Calculations on Cd1 Pt1 Sr1 (Pnma, No. 62) with linear response in r²SCAN yield a λ_ep (r2SCAN) of 0.20.

With linear response in r²SCAN, we obtain for LaCuSb2 (P4/nmm) a λ_ep (r2SCAN) of 0.58.